Calculations on Y3Ir2 (space group R-3) with r²SCAN yield a volume of 23.4 Å³ per atom.